Simulation summary

- Sc₂PuBr₆ (C2/m): r²SCAN+rVV10 shortest Sc–Br bond length 2.69 angstrom, shortest Pu–Br bond length 2.95 angstrom
- Re2SeTe3 (P-1), sheet, 1 layer: rVV10 cleavage energy 0.42 J/m2
- Hf₈CN₇ (P2/m), neutral interstitial N (Nᵢ), 32-atom cell: DFT (r2SCAN) maximum host-atom displacement Δr_max 0.254 angstrom
- ZnBr₂ (I4₁/acd), O incorporated on the Br sublattice (OBr), site 16d at 0 0.25 0.0: DD-RSH-CAM (1+/2+) level's depth below the conduction band minimum 5.83 eV, (1-/0) level relative to the valence band maximum 3.55 eV, (1-/0) level's depth below the conduction band minimum 2.60 eV
- Pt5Ag2ZnB2 (P4/mbm): DFT (r2SCAN) average Pt Bader charge -0.40 e, average Ag Bader charge 0.33 e, average Zn Bader charge 0.54 e, average B Bader charge 0.39 e
- KAcZn₂H₈ (P3̄): DFT (r2SCAN) convex hull distance ΔE_hull 36 meV/atom, cohesive energy (E_coh) 2.46 eV/atom, crystallographic density D_x 3.73 g/cm³, SOC-corrected formation energy -0.289 eV/atom
- VPt4S3Se7 (Cm), Bi substituting for Pt (site 4 of 4), 12.5% Bi: r²SCAN+D3(BJ) (remark: doubtful: the cells may differ in a second way, such as a distortion that only some of them made, so their differences needn't come from the stated change) N(E) within ~0.4 eV of E_F 0.262 states/eV per atom, degree of spin polarisation around E_F 23.47 %, total spin moment per cell 2.933 μB, largest local magnetic moment (spin contribution) 1.705 μB
- Au3In (Pmmn): DFT (r2SCAN) Fermi velocity (RMS average) 12.75 10⁵ m/s, Drude plasma frequency for E ∥ a 8.85 eV, plasma energy along the b direction 7.76 eV, Drude plasma frequency for E ∥ c 7.69 eV